According to r2SCAN, FeAgZn6 in P4/mmm has a volume scaling exponent of the magnetic moment of 0.82 and a bulk modulus under hydrostatic loading of 108 GPa.
At the r2SCAN level, the 119Sn nuclear gamma resonance (NGR) spectrum of Sr$_2$Au$_4$SnGe$_3$ in P-4m2 shows an isomer shift (IS) at the Sn site relative to CaSnO$_3$ or SnO$_2$ of 2.11 mm/s, a QS(Sn) of 0.95 mm/s, a V$_{zz}$(Sn) of -11.4 ×10²¹ V/m² and an asymmetry parameter η of the Sn EFG tensor of 0.00.